[DFT-r2SCAN] Al2O3 with a NbRe overlayer (remark: a learned potential made the glass; this method failed a lab check: effective work function on HfO₂): effective workfunction Φ_eff = 3.85 eV
[DFT-r2SCAN] crystalline Ag3Re on amorphous HfO2 with 2 O/nm² between them (remark: a learned potential made the glass; this method failed its lab check): effective workfunction Φ_eff = 4.695 eV
[DFT-r2SCAN] ZrO2 with a crystalline HfVN2 overlayer (remark: a learned potential made the glass; this method failed its lab check): effective workfunction Φ_eff = 3.685 eV
[DFT-r2SCAN] Al2O3 with a crystalline Y overlayer (remark: a learned potential made the glass; this method failed its lab check): effective workfunction Φ_eff = 3.327 eV
[DFT-r2SCAN] Al2O3 with a NiPt overlayer (remark: a learned potential made the glass; this method failed a lab check: effective work function on HfO₂): effective workfunction Φ_eff = 5.120 eV
[DFT-r2SCAN] HfO2 with a crystalline CuMo overlayer (remark: a learned potential made the glass; this method failed its lab check): effective workfunction Φ_eff = 4.019 eV
[DFT-r2SCAN] ZrO2 with a crystalline Zr3NbC4 overlayer, interfacial oxygen 2 nm⁻² (remark: a learned potential made the glass; this method failed its lab check): effective workfunction Φ_eff = 3.367 eV
[DFT-r2SCAN] ZrO2 with a largely disordered AlBa overlayer, interfacial oxygen 2 nm⁻² (remark: a learned potential made the glass; this method failed its lab check): effective workfunction Φ_eff = 3.586 eV
[DFT-r2SCAN] ZrO2 with a crystalline HfVN2 overlayer, interfacial oxygen 7 nm⁻² (remark: a learned potential made the glass; this method failed its lab check): effective workfunction Φ_eff = 4.846 eV
[DFT-r2SCAN] SiO2 with a Pt3Au overlayer (remark: a learned potential made the glass): effective workfunction Φ_eff = 5.11 eV, work function Φ of the detached electrode = 5.41 eV, work of separation with slabs frozen at the interface geometry = 0.333 J/m2
[DFT-r2SCAN] crystalline MoNi on amorphous Al2O3 with 2 O/nm² between them (remark: a learned potential made the glass; this method failed its lab check): effective workfunction Φ_eff = 4.459 eV
[DFT-r2SCAN] Al2O3 with a largely disordered Cd3Ca overlayer, interfacial oxygen 2 nm⁻² (remark: a learned potential made the glass; this method failed its lab check): effective workfunction Φ_eff = 3.733 eV
[DFT-r2SCAN] Zn3Hf on amorphous Al2O3 (remark: a learned potential made the glass; this method failed a lab check: effective work function on HfO₂): effective workfunction Φ_eff = 3.957 eV
[DFT-r2SCAN] Pd3Ta on amorphous HfO2 (remark: a learned potential made the glass; this method failed a lab check: effective work function on HfO₂): effective workfunction Φ_eff = 4.43 eV
[DFT-r2SCAN] HfO2 with a LuTa overlayer (remark: a learned potential made the glass; this method failed a lab check: effective work function on HfO₂): effective workfunction Φ_eff = 3.35 eV
[DFT-r2SCAN] Al2O3 with a Hf overlayer (remark: a learned potential made the glass; this method failed a lab check: effective work function on HfO₂): effective workfunction Φ_eff = 3.542 eV